Re<sub>2</sub>S<sub>3</sub>Te in P-1, iodine incorporated on the sulfur sublattice (I<sub>S</sub>) (site 2 of 3), site fraction 1/18 by LDA → calculated widest band gap in the vicinity of the Fermi level 0.650 eV, calculated electronic gap between occupied and empty levels 0.070 eV
GaInLi<sub>2</sub>S<sub>4</sub> in I-4 by HSE06 → calculated widest band gap in the vicinity of the Fermi level 3.679 eV, calculated electronic gap between occupied and empty levels 3.679 eV
Ga5Al2N5P2 in P1, neutral Al vacancy (4-fold site), 28-atom cell by HSEsol → calculated widest band gap in the vicinity of the Fermi level 0.244 eV, calculated electronic gap between occupied and empty levels 0.000 eV
K3NaAu2Bi2 in Pm, In substituting for Au, 1 in 8 by HSE06 (remark: doubtful) → calculated widest band gap in the vicinity of the Fermi level 0.316 eV
anti-K2NiF4-type Bi<sub>2</sub>Ca<sub>4</sub>O, chlorine incorporated on the oxygen sublattice (Cl<sub>O</sub>), site fraction 1/5 by HSE06 → calculated widest band gap in the vicinity of the Fermi level 1.518 eV, calculated electronic gap between occupied and empty levels 0.000 eV
MgC<sub>2</sub> in P4<sub>2</sub>/mnm by GW (G0W0@r²SCAN) → calculated widest band gap in the vicinity of the Fermi level 4.473 eV, calculated electronic gap between occupied and empty levels 4.473 eV
layered NbLiO<sub>2</sub>, tin incorporated on the niobium sublattice (Sn<sub>Nb</sub>), site fraction 1/8 by HISS → calculated widest band gap in the vicinity of the Fermi level 1.427 eV, total spin magnetic moment of the cell 1 μB, maximum local spin moment 0.099 μB
Be<sub>2</sub>SrPAs in I4mm, neutral beryllium vacancy defect (Vac<sub>Be</sub>), cell size N<sub>atoms</sub> = 25 by DD-r²SCANH → calculated widest band gap in the vicinity of the Fermi level 1.036 eV, calculated electronic gap between occupied and empty levels 0.000 eV
Al<sub>15</sub>In<sub>8</sub>GeP<sub>24</sub> in R3 by HSE06 → calculated widest band gap in the vicinity of the Fermi level 1.519 eV, calculated electronic gap between occupied and empty levels 0.339 eV, maximum local spin moment 0.147 μB
HfPbK<sub>2</sub>Se<sub>4</sub> in P2/m by DD-RSH-CAM → calculated widest band gap in the vicinity of the Fermi level 1.459 eV, calculated electronic gap between occupied and empty levels 1.459 eV
Al<sub>5</sub>As<sub>3</sub>Se<sub>3</sub> in Pm by LDA → calculated widest band gap in the vicinity of the Fermi level 1.183 eV, calculated electronic gap between occupied and empty levels 1.183 eV
Pt2Se3Te, neutral Te-on-Se antisite (site 3 of 3) in a sheet, 24-atom cell by r²SCAN+D3(BJ) → calculated widest band gap in the vicinity of the Fermi level 0.533 eV, calculated electronic gap between occupied and empty levels 0.533 eV
B3 AlAs, bismuth incorporated on the arsenic sublattice (Bi<sub>As</sub>), doped with 12.5% bismuth by revPBE0 → calculated widest band gap in the vicinity of the Fermi level 2.086 eV, calculated electronic gap between occupied and empty levels 2.086 eV; vs lab value: undoped AlAs (F-43m): band gap = 2.15 eV (300 K)
Al<sub>2</sub>CaO<sub>4</sub> in P2<sub>1</sub>/m, platinum incorporated on the aluminum sublattice (Pt<sub>Al</sub>) (site 2 of 2), doped with 25% platinum by HSE06 → calculated widest band gap in the vicinity of the Fermi level 1.490 eV, calculated electronic gap between occupied and empty levels 0.000 eV
Fe<sub>2</sub>K<sub>6</sub>O<sub>5</sub> in Cm by HSE06 → calculated widest band gap in the vicinity of the Fermi level 2.661 eV, calculated electronic gap between occupied and empty levels 2.661 eV, maximum local spin moment 3.410 μB
Ag<sub>3</sub>RbBr<sub>6</sub> in P1 by HSE06 → calculated widest band gap in the vicinity of the Fermi level 2.507 eV